Simulation summary

YHf2P3 (#71) by DFT-r2SCAN → field gradient Vzz (Y) -3.80 ×10²¹ V/m², field gradient's asymmetry (Y) 0.18, field gradient Vzz (Hf) 5.56 ×10²¹ V/m², field gradient's asymmetry (Hf) 0.38, quadrupole coupling size (Hf) 453 MHz, highest NQR line (Hf) 95.6 MHz
La2MgAu3Al4 (#115) by DFT-r2SCAN → field gradient Vzz (La) 8.07 ×10²¹ V/m², field gradient's asymmetry (La) 0.14, quadrupole coupling size (La) 40.2 MHz, highest NQR line (La) 8.59 MHz, field gradient Vzz (Mg) -1.29 ×10²¹ V/m², field gradient's asymmetry (Mg) 0.00
KUBS4 (#11) by DFT-r2SCAN → field gradient Vzz (K) 1.28 ×10²¹ V/m², field gradient's asymmetry (K) 0.45, quadrupole coupling size (K) 1.86 MHz, highest NQR line (K) 0.961 MHz, field gradient Vzz (B) 0.27 ×10²¹ V/m², field gradient's asymmetry (B) 0.48
Y3Mg2RhIr2Sn (#38) by DFT-r2SCAN → field gradient Vzz (Mg) -0.69 ×10²¹ V/m², field gradient's asymmetry (Mg) 0.18, quadrupole coupling size (Mg) 3.30 MHz, highest NQR line (Mg) 0.985 MHz, field gradient Vzz (Rh) -5.42 ×10²¹ V/m²
Ba7AgSb2O2 (I4/mmm) by r2SCAN+rVV10 → field gradient Vzz (Ag) 3.94 ×10²¹ V/m², field gradient's asymmetry (Ag) 0.03, field gradient Vzz (Sb) -5.65 ×10²¹ V/m², field gradient's asymmetry (Sb) 0.07, quadrupole coupling size (Sb) 74.2 MHz, highest NQR line (Sb) 22.2 MHz
SnIBr (#156) by r2SCAN+rVV10 → field gradient Vzz (Br) -2.54 ×10²¹ V/m², field gradient's asymmetry (Br) 0.00, quadrupole coupling size (Br) 18.9 MHz, highest NQR line (Br) 9.47 MHz
LaYZn2In2 (#164) by DFT-r2SCAN → field gradient Vzz (Zn) 5.40 ×10²¹ V/m², field gradient's asymmetry (Zn) 0.00, quadrupole coupling size (Zn) 15.9 MHz, highest NQR line (Zn) 4.78 MHz, field gradient Vzz (In) 6.65 ×10²¹ V/m², field gradient's asymmetry (In) 0.00
B33 ZrNi (Cmcm) by DFT-r2SCAN → field gradient Vzz (Zr) 2.42 ×10²¹ V/m², field gradient's asymmetry (Zr) 0.93, quadrupole coupling size (Zr) 10.3 MHz, highest NQR line (Zr) 2.75 MHz, field gradient Vzz (Ni) 4.89 ×10²¹ V/m², field gradient's asymmetry (Ni) 0.64
Li2PaSe3 (#71) by r2SCAN+rVV10 → field gradient Vzz (Li) 0.013 ×10²¹ V/m², field gradient's asymmetry (Li) 0.44, quadrupole coupling size (Li) 0.013 MHz, highest NQR line (Li) 0.007 MHz
Ba3AgBi2O9 (#164) by DFT-r2SCAN → field gradient Vzz (Ag) -1.36 ×10²¹ V/m², field gradient's asymmetry (Ag) 0.00, field gradient Vzz (Bi) 1.45 ×10²¹ V/m², field gradient's asymmetry (Bi) 0.00, quadrupole coupling size (Bi) 14.8 MHz, highest NQR line (Bi) 2.47 MHz
La2CoAuC (#123) by DFT-r2SCAN → field gradient Vzz (La) -28.3 ×10²¹ V/m², field gradient's asymmetry (La) 0.25, quadrupole coupling size (La) 141 MHz, highest NQR line (La) 30.0 MHz, field gradient Vzz (Co) -7.25 ×10²¹ V/m², field gradient's asymmetry (Co) 0.00
Cs3Rb2AgCl6 (C2/m) by r2SCAN+rVV10 → field gradient Vzz (Rb) 3.52 ×10²¹ V/m², field gradient's asymmetry (Rb) 0.01, quadrupole coupling size (Rb) 11.4 MHz, highest NQR line (Rb) 5.68 MHz, field gradient Vzz (Ag) 3.36 ×10²¹ V/m², field gradient's asymmetry (Ag) 0.16
TlGaSiO4 (P31c) by DFT-r2SCAN → field gradient Vzz (Si) 0.41 ×10²¹ V/m², field gradient's asymmetry (Si) 0.00
C16H24MgN2O8 (#2) by r2SCAN+rVV10 → field gradient Vzz (N) -8.54 ×10²¹ V/m², field gradient's asymmetry (N) 0.29, quadrupole coupling size (N) 4.22 MHz, highest NQR line (N) 3.47 MHz, field gradient Vzz (Mg) -0.86 ×10²¹ V/m², field gradient's asymmetry (Mg) 0.47
C12H12CoN2O6V2 (P-1) by r2SCAN+rVV10 → field gradient Vzz (Co) -14.8 ×10²¹ V/m², field gradient's asymmetry (Co) 0.17, quadrupole coupling size (Co) 151 MHz, highest NQR line (Co) 32.2 MHz
ScPd8Sb2 (C2/m) by DFT-r2SCAN → field gradient Vzz (Sc) -1.38 ×10²¹ V/m², field gradient's asymmetry (Sc) 0.63, quadrupole coupling size (Sc) 7.36 MHz, highest NQR line (Sc) 1.51 MHz, field gradient Vzz (Sb) -8.65 ×10²¹ V/m², field gradient's asymmetry (Sb) 0.48